potassium fluorohafnate in C2/c
functional: r2SCAN meta-GGA
K/μ: 2.12
longitudinal sound velocity: 4.05 km/s
transverse wave speed c_T: 2.18 km/s
average speed of sound: 2.43 km/s
θ_D: 299 K
minimum lattice thermal conductivity κ_min: 0.80 W m⁻¹ K⁻¹

BaO₃ in Aea2, P = 5 GPa
functional: HLE16
average high-frequency dielectric constant: 2.708
direction-averaged n(0): 1.646

CaBiO₃ in Pnma
functional: r2SCAN meta-GGA
color coordinate L*: 50
CIELAB red-green coordinate a*: -2
b* value: 7
CIELAB chroma: 7

CsPrCr₂O₈ in P3̄m1
functional: r2SCAN meta-GGA
Cr–O nearest-neighbor distance: 1.60 Å
Pr–O nearest-neighbor distance: 2.37 Å
Cs–O nearest-neighbor distance: 3.26 Å

CsCuF5 in Immm
functional: r2SCAN meta-GGA
splitting between the top valence band and the next same-spin band: 0.28 eV

Sr₄SbNTe in Cmcm
functional: r2SCAN meta-GGA
r2SCAN-calculated gap in the absence of spin-orbit effects: 0.73 eV

Ba₂LaRuO₆ in R3̄, +2% [112̄0] uniaxial strain
functional: r2SCAN meta-GGA
remark: not the ground state
lowest optical phonon frequency at Γ (imaginary shown as negative): 39.53 cm-1

Ca₂NiCoSi₄O₁₂ in C2
functional: r2SCAN+U
Ca a-axis RMS displacement at 298 K: 0.101 Å
RMS atomic displacement (Ca, b axis, 298 K): 0.076 Å
rms displacement of Ca along c at 298 K: 0.084 Å
Ni a-axis RMS displacement at 298 K: 0.068 Å
RMS atomic displacement (Ni, b axis, 298 K): 0.069 Å
rms displacement of Ni along c at 298 K: 0.065 Å